Simulation summary

1. PbCrO$_4$ (space group P2$_1$/c, no. 14): HSE06, corrected for spin-orbit coupling calculated minimum direct band gap 3.09 eV [experiment: band gap = 2.3 eV]
2. RbKPb$_2$Sb$_2$ (space group P3m1, no. 156): HSE06 hybrid DFT calculated minimum direct band gap 0.82 eV, calculated band gap including spin-orbit coupling 0.27 eV, calculated lowest direct bandgap including spin-orbit interaction 0.30 eV
3. MgV$_6$O$_5$F$_{19}$ (space group P1, no. 1): HSE06 hybrid DFT calculated minimum direct band gap 3.01 eV
4. K$_3$Ga$_2$(PO$_4$)$_3$ (space group Pna2$_1$, no. 33): HSE06 hybrid DFT calculated minimum direct band gap 5.77 eV, calculated band gap including spin-orbit coupling 5.77 eV